Simulation summary

Mo₃RuCN₃ (P3m1, No. 156) by SevenNet-l3i5 (machine-learned potential) => volume of the unit cell 83.81 Å³, number of atoms in the cell 8
ZnBeTe2 (Pmn21) by HSE06 hybrid DFT => unit cell volume (Z = 2) 203.8 Å³
LaSn₂NbO₆ (P4/mmm, No. 123) by GGA-PBE => unit cell volume 163.9 Å³, number of atoms in the cell 10
Ga₈P₃As₅ (P2, No. 3) by GGA-PBEsol => unit cell volume 346.3 Å³, number of formula units Z 1, volume per atom 21.64 Å³